First-principles data

With r2SCAN meta-GGA, we obtain for NdPdCd2 in Cmcm, #63 a shortest Pd–Cd distance of 2.83 Å and a shortest Nd–Pd distance of 2.89 Å.
With r²SCAN+rVV10, we obtain for Fr3KPo2 in P-4m2, #115 a shortest Fr–Po distance of 3.83 Å and a shortest K–Po distance of 3.83 Å.